Simulation summary

Formula & Space group & Theory & Result \\
\hline
BiTe & Fm$\bar{3}$m & PET-OMAD-S (machine-learned potential) & volume of the conventional unit cell (8 atoms) 260.6 Å³; volume per atom 32.57 Å³ \\
ordered AlP$_{0.5}$Sb$_{0.5}$ & R3m & GGA-PBEsol & volume of the conventional unit cell (hexagonal axes) 294.3 Å³; number of atoms in the cell 12 \\
MgIn$_2$(BO$_3$)$_2$ & P$\bar{1}$ & r²SCAN & volume of the conventional unit cell 131.4 Å³; number of formula units Z 1 \\
Ni$_7$CuN$_2$ & P4/mmm & SevenNet-l3i5 (machine-learned potential) & volume of the conventional unit cell 102.3 Å³; number of formula units Z 1; volume per atom 10.23 Å³ \\
Nb$_2$PdPtGe$_2$ & Pmc2$_1$ & HSEsol & volume of the conventional unit cell 185.3 Å³; number of atoms in the cell 12; volume per atom 15.44 Å³ \\
Sr2ZrSe4 & Pbam & r2SCAN+rVV10 & volume of the conventional unit cell (14 atoms) 393.8 Å³ \\
CoSc$_7$Cl$_{12}$ & R$\bar{3}$ & r²SCAN & volume of the conventional unit cell (hexagonal axes) 1403 Å³; number of formula units Z 3; volume per atom 23.38 Å³ \\
Al1 La2 Sc1 Se6 & P4/mmm & GGA-PBEsol & volume of the conventional unit cell 244.5 Å³; number of formula units Z 1 \\
HgGaF$_4$ & P2$_1$/c & r²SCAN & volume of the conventional unit cell (24 atoms) 368.9 Å³ \\
In$_2$Ga$_2$AlAs$_5$ & I$\bar{4}$m2 & r²SCAN & volume of the conventional unit cell 499.0 Å³; number of atoms in the cell 20; volume per atom 24.95 Å³ \\
W3VMn8 & P3m1 & r²SCAN & volume of the conventional unit cell (Z = 1) 144.1 Å³ \\
BaW6O12 & R-3 & r²SCAN & volume of the conventional unit cell (hexagonal axes) 719.3 Å³; number of formula units Z 3 \\
CuAu-ordered CuGaSe$_2$ & - & PET-OMAD-S (machine-learned potential) & volume of the conventional unit cell 85.96 Å³; number of formula units Z 1 \\
AlGaTe$_5$ & I$\bar{4}$ & PBEsol+D3(BJ)-ATM & volume of the conventional unit cell 395.1 Å³; number of formula units Z 2; volume per atom 28.22 Å³ \\
L12 InPt3 & Pm-3m & GGA-PBE & volume of the conventional unit cell (4 atoms) 66.33 Å³ \\
HfTiMoB$_2$ & Amm2 & r²SCAN & volume of the conventional unit cell 124.5 Å³; number of atoms in the cell 10 \\
HfTaCN & R3m & r²SCAN & volume of the conventional unit cell (hexagonal axes) 137.0 Å³; number of formula units Z 3 \\
AlW4 & I4/m & HSE & volume of the conventional unit cell (Z = 2) 155.6 Å³ \\
NaLi$_2$Sb & R3m & r²SCAN & volume of the conventional unit cell (hexagonal axes, Z = 6) 489.4 Å³; volume per atom 20.39 Å³ \\
Tl$_4$GeSb$_2$Te & I$\bar{4}$2m & PET-MAD-S 1.6 (machine-learned potential) & volume of the conventional unit cell 579.0 Å³; number of atoms in the cell 16 \\
CoNiGa$_2$Ge$_2$ & P$\bar{4}$m2 & PET-OMat-S (machine-learned potential) & volume of the conventional unit cell 88.49 Å³; number of formula units Z 1 \\
Sr$_2$CoRuO$_6$ & C2/m & r2SCAN+rVV10 & volume of the conventional unit cell (20 atoms) 236.4 Å³ \\
Ru$_6$Ag$_6$ZnAlGe$_2$Si$_2$ & P4mm & GGA-PBEsol & volume of the conventional unit cell (Z = 1) 256.7 Å³ \\
TlVI$_3$ & P6$_3$/mmc & GGA-PBE & volume of the conventional unit cell 368.1 Å³; number of formula units Z 2 \\